DFT results

Cu<sub>2</sub>MoB<sub>4</sub> (space group Immm) | PET-OMat-S (machine-learned potential) | unit cell volume 125.5 Å³ | number of atoms in the cell 14 | volume per atom 8.964 Å³
AlInSb<sub>2</sub> (space group P3m1) | DFT-LDA | volume of the conventional unit cell 125.0 Å³ | number of formula units Z 1
Y<sub>7</sub>LaO<sub>8</sub>H<sub>8</sub> (space group P4mm) | GGA-PBE | volume of the unit cell (24 atoms) 311.4 Å³
Y2Si2O7 (space group P43212) | SevenNet-0+D3(BJ) (machine-learned potential) | cell volume (Z = 4) 541.2 Å³
Ni<sub>2</sub>Hf<sub>6</sub>CO (space group C2/m) | GGA-PBEsol | volume of the unit cell 307.8 Å³ | number of atoms in the cell 20
Bi<sub>4</sub>S<sub>3</sub>Se<sub>3</sub> (space group C2/m) | PBE+D3(BJ) | unit-cell volume 538.3 Å³ | number of atoms in the cell 20
Ga<sub>4</sub>Co<sub>2</sub>K (space group I4/mmm) | r²SCAN | unit cell volume (14 atoms) 266.7 Å³
MgHgCd<sub>2</sub>Se<sub>4</sub> (space group Pmm2) | GGA-PBEsol | cell volume V 222.3 Å³ | number of formula units Z 1
AuPt (space group P4/mmm) | PET-OMAD-S (machine-learned potential) | volume of the unit cell 31.76 Å³ | number of formula units Z 1
FeRu3Al8 (space group Immm) | r²SCAN | unit cell volume 322.3 Å³ | number of atoms in the cell 24
Fr2TeCl6 (space group Fm-3m) | PET-MAD-S 1.6 (machine-learned potential) | cell volume V 1136 Å³ | number of formula units Z 4
Mo<sub>3</sub>V (space group Cmmm) | GGA-PBE | unit-cell volume 122.4 Å³ | number of formula units Z 2
Pt7Sn(SO4)8 (space group P-1) | HSE | cell volume 745.0 Å³ | number of atoms in the cell 48
Ga<sub>4</sub>Ni<sub>4</sub>Pr<sub>3</sub> (space group I-43m) | r²SCAN | cell volume V 407.9 Å³ | number of atoms in the cell 22
Al<sub>3</sub>FeNbSc (space group R3m) | r²SCAN | conventional cell volume (hexagonal axes, Z = 3) 290.3 Å³
PbSiGe2 (space group R3m) | PET-MAD-S 1.6 (machine-learned potential) | volume of the conventional unit cell (hexagonal axes) 317.5 Å³ | number of formula units Z 3 | volume per atom 26.46 Å³
SmInS3 (space group Pnma) | r²SCAN+rVV10 | volume of the unit cell (20 atoms) 417.2 Å³
AlSr<sub>3</sub>O (space group Pm-3m) | GGA-PBEsol | conventional cell volume (Z = 1) 133.4 Å³
Pb<sub>2</sub>Mg<sub>2</sub>LaK (space group P4/nmm) | r²SCAN | unit-cell volume (12 atoms) 378.8 Å³ | volume per atom 31.57 Å³
Sn<sub>6</sub>AuCu (space group R-3) | HSE | cell volume (hexagonal axes) 586.1 Å³ | number of atoms in the cell 24
cubic Ba6ThO8 (space group No. 225) | r²SCAN | unit cell volume 1327 Å³ | number of atoms in the cell 60
perovskite FeNaF<sub>3</sub> | r²SCAN+U | conventional cell volume 242.4 Å³ | number of atoms in the cell 20
Y5Pd2As (space group I4/mcm) | r²SCAN | volume of the conventional unit cell (32 atoms) 786.2 Å³
La2ScPd3Ge4 (space group P-4m2) | r²SCAN | volume of the unit cell 204.3 Å³ | number of atoms in the cell 10